Calculated properties

Q: What does r2SCAN meta-GGA give for Sc4GeAs2Se [P2/m, #10]?
A: The mean imaginary part of the interband dielectric function from 800 to 2500 nm is 16.